Computed values

Compound; Space group; Functional; Remark; Result; lab value
C32H28Br2CuN4; P-1; hybrid DFT (HSE06); -; computed Eg (direct) 2.82 eV; -
C4H7N2O3PZn; P212121; hybrid DFT (HSE06); -; "computed Eg (direct) 6.04 eV; computed band gap in the presence of spin-orbit coupling 6.04 eV"; -
Rb3TbF6; I4/mmm; hybrid DFT (HSE06); 4f levels left out; computed Eg (direct) 6.85 eV; -
HoCdRhO4; Imma; hybrid DFT (HSE06); 4f levels left out; computed Eg (direct) 1.88 eV; -
BiOsO4; P-1; hybrid DFT (HSE06); -; computed Eg (direct) 1.93 eV; -
ZnCrSF5; P1; hybrid DFT (HSE06); -; computed Eg (direct) 2.72 eV; -
tetragonal bismuthyl bromide; -; HSEsol; -; computed Eg (direct) 3.39 eV; smallest direct gap = 3.0 eV (293 K, optical absorption)
CsNa2CeBr6; R3; hybrid DFT (HSE06); -; computed Eg (direct) 4.83 eV; -